First-principles data

We ran DFT-r2SCAN on the (130) surface of K6OSe2 (Cmce) and found that its surface formation energy is 0.26 J m-2.